r²SCAN gives KPr(SeO4)2 (P21/c) a highest phonon frequency ω_max of 979 1/cm, a maximum longitudinal phonon frequency at the Gamma point of 979 1/cm, an average phonon frequency ⟨ω⟩ of 372 1/cm, a Debye temperature from the mean phonon frequency of 714 K, a largest phonon band gap of 259 1/cm and a vibrational zero-point energy of 69.2 meV atom⁻¹.